Calculations on RbNa₂Ag₃Sb₂ (space group #166) with r2SCAN+rVV10 shifted to the HSE06 gap yield a theoretical E_onset − Eg of 0.02 eV, a direct absorption edge (α = 10 μm⁻¹) of 1.75 eV, an α at 589 nm (direct transitions only) of 27 per μm and a theoretical maximum power conversion efficiency of a 0.5 μm thick solar cell from direct absorption of 30.3 %.

With r2SCAN shifted to the HSE06 gap, we obtain for RbIrIO₆ (space group #149) a theoretical E_onset − Eg of 0.01 eV, a direct absorption edge (α = 10 μm⁻¹) of 1.89 eV, an α at 589 nm (direct transitions only) of 15 per μm and a theoretical maximum power conversion efficiency of a 0.5 μm thick solar cell from direct absorption of 26.8 %.

With r2SCAN shifted to the HSE06 gap, we obtain for KCoZrS₃ (space group #63) a theoretical E_onset − Eg of 0.33 eV, a direct absorption edge (α = 10 μm⁻¹) of 1.71 eV, an α at 589 nm (direct transitions only) of 14 per μm and a theoretical maximum power conversion efficiency of a 0.5 μm thick solar cell from direct absorption of 23.6 %.

With r2SCAN shifted to the HSE06 gap, we obtain for Li₃Ca₂TaSe₆ (space group #12) a theoretical E_onset − Eg of 0.29 eV, a direct absorption edge (α = 10 μm⁻¹) of 2.17 eV, an α at 589 nm (direct transitions only) of 7.3 per μm and a theoretical maximum power conversion efficiency of a 0.5 μm thick solar cell from direct absorption of 20.3 %.

With r2SCAN shifted to the HSE06 gap, we obtain for LiNd₂IrO₆ (space group #14) (remark: 4f levels left out) a theoretical E_onset − Eg of 0.07 eV, a direct absorption edge (α = 10 μm⁻¹) of 1.68 eV, an α at 589 nm (direct transitions only) of 17 per μm and a theoretical maximum power conversion efficiency of a 0.5 μm thick solar cell from direct absorption of 26.9 %.

Calculations on ZrTeSe₄ (space group #10) with r2SCAN+rVV10 shifted to the HSE06 gap yield a theoretical E_onset − Eg of 0.13 eV, a direct absorption edge (α = 10 μm⁻¹) of 1.64 eV, an α at 589 nm (direct transitions only) of 55 per μm and a theoretical maximum power conversion efficiency of a 0.5 μm thick solar cell from direct absorption of 29.3 %.

Calculations on Tl2Ca2USe6 (space group C2/m) with r2SCAN shifted to the HSE06 gap with spin–orbit coupling yield a theoretical E_onset − Eg of 0.21 eV, a direct absorption edge (α = 10 μm⁻¹) of 2.48 eV, an α at 589 nm (direct transitions only) of 2.3 per μm and a theoretical maximum power conversion efficiency of a 0.5 μm thick solar cell from direct absorption of 21.0 %.

Calculations on KBa₂IrO₄ (space group #139) with r2SCAN shifted to the HSE06 gap yield a theoretical E_onset − Eg of 0.37 eV, a direct absorption edge (α = 10 μm⁻¹) of 2.86 eV, an α at 589 nm (direct transitions only) of 0.018 per μm and a theoretical maximum power conversion efficiency of a 0.5 μm thick solar cell from direct absorption of 10.6 %.

With r2SCAN+rVV10 shifted to the HSE06 gap, we obtain for TiHSeBr (space group #160) a theoretical E_onset − Eg of 0.36 eV, a direct absorption edge (α = 10 μm⁻¹) of 2.19 eV, an α at 589 nm (direct transitions only) of 0.00 per μm and a theoretical maximum power conversion efficiency of a 0.5 μm thick solar cell from direct absorption of 15.5 %.

Calculations on YInI₆ (space group #5) with r2SCAN shifted to the HSE06 gap with spin–orbit coupling yield a theoretical E_onset − Eg of 0.12 eV, a direct absorption edge (α = 10 μm⁻¹) of 2.78 eV, an α at 589 nm (direct transitions only) of 0.00 per μm and a theoretical maximum power conversion efficiency of a 0.5 μm thick solar cell from direct absorption of 15.6 %.

With r2SCAN+rVV10 shifted to the HSE06 gap, we obtain for LiTl₃Te₂Se₆ (space group #12) a theoretical E_onset − Eg of 0.30 eV, a direct absorption edge (α = 10 μm⁻¹) of 1.07 eV, an α at 589 nm (direct transitions only) of 87 per μm and a theoretical maximum power conversion efficiency of a 0.5 μm thick solar cell from direct absorption of 7.4 %.

With r2SCAN shifted to the HSE06 gap with spin–orbit coupling, we obtain for Ba₂PoO (space group #129) a theoretical E_onset − Eg of 0.15 eV, a direct absorption edge (α = 10 μm⁻¹) of 2.89 eV, an α at 589 nm (direct transitions only) of 1.8 per μm and a theoretical maximum power conversion efficiency of a 0.5 μm thick solar cell from direct absorption of 21.1 %.